crystal & symmetry & case & method & remark & result \\
\hline
Cu3AsSe4 & I-42m & - & r2SCAN+D3(BJ)+SOC & - & DOS within ~0.4 eV of E$_F$ 0.338 states/eV per atom \\
Ge$_2$SSe$_3$ & P$\bar{3}$m1 & - & HISS+SOC & - & calculated E$_{gap}$ 0.6 eV \\
Zr6O11 & Pmm2 & - & r2SCAN & - & r2SCAN band gap without spin-orbit coupling 0.68 eV \\
(101)-oriented GaCrTeO$_6$ surface & P4$_2$nm & O-terminated, with Cr beneath, from the bulk band edges & HSE06 & - & surface ionization potential 7.3 eV \\
Ca$_2$Ge & Fm$\bar{3}$m & point defect V$_{Ca}$ & r2SCAN with HSE06 band edges & further charges may be stable & charge-state transition level (−/2+) under the CBM 0.61 eV; charge-state transition level (2−/−) referenced to the VBM 0.47 eV; charge-state transition level (2−/−) under the CBM 0.56 eV \\
NbCuAl2 & P4/mmm & (100) surface & r2SCAN & - & specific surface energy 2.1 J m⁻² \\
ScPd3Ga & Cmcm & - & r2SCAN & - & abs. cross section per particle volume (small sphere in water, 400–700 nm) 20 μm²/μm³; abs. cross section per particle volume (small sphere in water, 700–1350 nm) 6.6 μm²/μm³ \\
Mg$_6$TiO$_8$ & Fm$\bar{3}$m & - & LDA & - & compression modulus 153 GPa \\